r2SCAN run on B2Fe5Ga2 (space group Cmce, #64) finished: avg. Bader charge (Fe) = 0.30 e, avg. Bader charge (Ga) = -0.07 e, avg. Bader charge (B) = -0.68 e